Calculated properties

r²SCAN with HSE06 band edges run on geikielite (MgTiO3) (space group R-3), Cl on O's site, in the growth that favours it most (remark: further charges may be stable) finished: formation energy with Fermi level at valence band top (charge +1) = -1.89 eV, formation energy with Fermi level at valence band top (charge 0) = 2.16 eV
r²SCAN+rVV10 with HSE06 band edges run on chalcopyrite GaAgTe2, Ga-on-Te antisite defect, at the chemical potential limit most favorable to the defect (remark: further charges may be stable) finished: formation energy with Fermi level at valence band top (charge 0) = 2.19 eV, formation energy with Fermi level at valence band top (charge -1) = 2.68 eV, formation energy with Fermi level at valence band top (charge -2) = 4.23 eV
r²SCAN with HSE06 band edges run on Sr2InNbO6 (space group P21/c), Sr vacancy, in the growth that favours it most finished: formation energy with Fermi level at valence band top (charge +2) = 1.96 eV, formation energy with Fermi level at valence band top (charge +1) = 2.81 eV, formation energy with Fermi level at valence band top (charge -1) = 4.91 eV, formation energy with Fermi level at valence band top (charge -2) = 6.21 eV
r²SCAN with HSE06 band edges run on Na3AgO2 (space group Ibam), Ho on Na's site, site 4a at 0 0 0.25, in the growth that favours it most (remark: further charges may be stable) finished: formation energy with Fermi level at valence band top (charge +1) = 2.98 eV, formation energy with Fermi level at valence band top (charge 0) = 5.07 eV
r²SCAN+rVV10 with HSE06 band edges run on NbCu2AgSe4 (space group P-42m), Ag-on-Cu antisite defect, at the chemical potential limit most favorable to the defect finished: formation energy with Fermi level at valence band top (charge 0) = 0.16 eV
r²SCAN with HSE06 band edges run on Na2Se3 (space group Pnma), Sb at the Se position, Wyckoff 4c, x = 0.38, y = 0.25, z = 0.2, in the chemical potential limit that most favors the defect finished: formation energy with Fermi level at valence band top (charge +1) = 0.88 eV, formation energy with Fermi level at valence band top (charge 0) = 1.24 eV, formation energy with Fermi level at valence band top (charge -1) = 2.45 eV
r²SCAN+rVV10 with HSE06 band edges run on alpha-HgS, N at the S position, at the chemical potential limit most favorable to the defect finished: formation energy with Fermi level at valence band top (charge +3) = 2.63 eV, formation energy with Fermi level at valence band top (charge +2) = 2.56 eV, formation energy with Fermi level at valence band top (charge +1) = 3.11 eV, formation energy with Fermi level at valence band top (charge 0) = 4.07 eV, formation energy with Fermi level at valence band top (charge -1) = 5.05 eV
r²SCAN+rVV10 with HSE06 band edges run on MgHgCd2S4 (space group I-42m), Cd on Mg's site, in the growth that favours it most finished: formation energy with Fermi level at valence band top (charge +2) = -0.16 eV, formation energy with Fermi level at valence band top (charge +1) = 0.28 eV, formation energy with Fermi level at valence band top (charge 0) = -0.05 eV